First-principles data

[r2SCAN+rVV10] cubic Eu1 Ru4 Sb12 (#204): crystal cohesive energy = 4.06 eV per atom
[r²SCAN] rhombohedral bismuth ferrite (#161): crystal cohesive energy = 4.57 eV per atom